DFT results

According to r2SCAN+rVV10, SrYCuTeSe$_{2}$ [Cmcm, no. 63] has a computed band-gap energy of 1.08 eV. At the HSE06 level, Ba$_{3}$Sr$_{3}$As$_{4}$P$_{2}$ [P-62m, no. 189] shows a computed direct band gap of 1.32 eV and a computed SOC-corrected band gap of 0.88 eV. According to r2SCAN+rVV10, KCeAuS$_{3}$ [Cmcm, no. 63] has a principal EFG component V$_{zz}$ at the K site of -0.60 ×10²¹ V/m², a K quadrupolar asymmetry parameter η$_{Q}$ of 0.29, a magnitude of the K quadrupole coupling constant of 0.871 MHz, a highest K NQR frequency of 0.442 MHz, a principal EFG component V$_{zz}$ at the Ce site of 8.39 ×10²¹ V/m² and a Ce quadrupolar asymmetry parameter η$_{Q}$ of 0.22. At the HSE06 level, Hf$_{2}$CN$_{4}$ [P-3m1, no. 164] (under biaxial strain of +3% in the (0001) plane) shows a lattice constant a of 3.626 Å, a length of lattice vector c of 7.868 Å, a D$_{calc}$ of 7.876 g/cc, a mean nearest-neighbour distance of 1.731 Å, a distance from hafnium to the closest atom in its first coordination shell of 2.111 Å and a maximum first-shell Hf–neighbour separation r$_{max}$ of 2.137 Å. At the r2SCAN+rVV10 level, orthorhombic NbIBrCl2 [Immm] shows an electron effective mass m$_{e}$* along the c direction of 2.0 m_e, an effective mass of electrons along the crystallographic a axis of 3.5 m_e and a conduction-band effective mass along b of 3.8 m_e. According to r²SCAN, Gd$_{2}$InGe$_{2}$ [P4/mbm, no. 127] has an imaginary dielectric function ε$_{2}$ (interband only) at 3 eV of 19 and an imaginary dielectric function ε$_{2}$ (interband only) at 5 eV of 8.1. According to r²SCAN, S on Si's site next to Zn on Si's site in diamond cubic Si [Fd-3m] has an ε(+/0) − E$_{v}$ of -0.08 eV. At the r²SCAN level, CaAg$_{3}$Zn$_{8}$ [P3m1, no. 156] shows a resistivity × MFP, worst axis of 21.8 ×10⁻¹⁶ Ω m².